Simulation summary

1. rubidium lithium hafnium sulfide (RbLiHfS₃) [Cmcm], at 300 K: r2SCAN meta-GGA a-axis lattice thermal conductivity 3.9 W/(m·K), κ_lat (b axis) 0.93 W/(m·K), phonon thermal conductivity parallel to c 3.2 W/(m·K)
2. GeAsTe [Pnna], at 600 K: r2SCAN+rVV10 κ_lat 1.1 W/(m·K), isotopically pure lattice thermal conductivity 1.1 W/(m·K), κ_ph with boundary scattering for 100 nm grains 0.86 W/(m·K), phonon thermal diffusivity D_ph 0.80 mm²/s, C_V per unit volume 1.39 MJ/(m³ K), heat-capacity-weighted anharmonic phonon linewidth as a percentage of frequency 2.2
3. gadolinium hafnium oxide (Gd₂HfO₅) [Cmcm], at 600 K: r2SCAN meta-GGA κ_lat 4.5 W/(m·K), isotopically pure lattice thermal conductivity 4.5 W/(m·K), κ_ph with boundary scattering for 100 nm grains 3.4 W/(m·K), phonon thermal diffusivity D_ph 1.8 mm²/s, C_V per unit volume 2.43 MJ/(m³ K), heat-capacity-weighted anharmonic phonon linewidth as a percentage of frequency 4.3
4. magnesium ditantalate [Pmn2₁], at 600 K: r2SCAN meta-GGA a-axis lattice thermal conductivity 3.6 W/(m·K), κ_lat (b axis) 2.6 W/(m·K), phonon thermal conductivity parallel to c 2.5 W/(m·K)